Calculated properties

PBEsol run on SnBa4SiS8 (Pm, no. 6) (remark: doubtful: the cell and its end members may not have kept one structure) finished: energy of mixing ΔE_mix (reference states: Ba2SiS4 and Ba2SnS4, both in space group P21/m) = 8.373 meV per atom